Simulation summary

tetragonal ordered Rb0.5Na0.5LiSe [P4mm, No. 99]
functional: DFT-LDA
volume: 23 Å³ per atom